Ti2InC in P63/mmc
functional: GGA-PBEsol
remark: without LO-TO splitting
highest zone-center phonon: 651 cm⁻¹